At the PET-MAD-S 1.6 (machine-learned potential) level, MgCd2S3 in P-3m1 (+4.5% biaxial strain in the (0001) plane, other dimensions held) shows a strain energy of 41.15 meV/atom and an avg. in-plane stress (+ = tension) of 6.873 GPa.

According to r2SCAN with spin–orbit coupling, holes in ZrSnO4 in I41/a has a largest ratio of power factor to scattering time at 300 K of 24 ×10¹⁰ W/(m K² s), a largest ratio of power factor to scattering time at 600 K of 41 ×10¹⁰ W/(m K² s) and a largest ratio of power factor to scattering time at 900 K of 45 ×10¹⁰ W/(m K² s).